Simulation summary

formula; space group; theory; result
VRu₂; Immm, orthorhombic; WC; "volume of the conventional unit cell 80.65 Å³; number of formula units Z 2; volume per atom 13.44 Å³"
TaNi; P4/mmm; r²SCAN; unit-cell volume (Z = 1) 28.05 Å³